First-principles data

| crystal | case | functional | remark | result |
|---|---|---|---|---|
| Al2O3 | Si migration by the interstitial mechanism, corundum, charge 0 | hybrid DFT (HSE06) | this method missed its lab check | hopping barrier within the (0 0 1) plane 2.21 eV |
| monoclinic HfO2 | oxygen vacancy hopping, +2 charge state | RPA+ on r2SCAN's orbitals | not checked against measurements | migration energy for a single jump over the third-shortest distance (2.65 Å) 0.92 eV |